r2SCAN gives Ti3TaIn2 (P4/mmm) (at 10 GPa) a lowest Γ-point phonon frequency excluding acoustic modes (imaginary reported as negative) of 107.3 1/cm.

HSE06 with spin–orbit coupling gives conduction electrons in Sn<sub>3</sub>GeO<sub>8</sub> (Immm, No. 71) a thermoelectric power at 900 K and a carrier density of 1e+18 cm⁻³ of -451 μV/K, a thermoelectric power at 900 K and a carrier density of 1e+19 cm⁻³ of -258 μV/K and a thermoelectric power at 900 K and a carrier density of 1e+20 cm⁻³ of -97 μV/K.